{"formula": "orthorhombic BrF5", "sg": "Cmc2_1", "xc": "r2SCAN+rVV10", "unit cell volume [Å³]": 342.7, "number of formula units Z": 4, "volume per atom [Å³]": 14.28}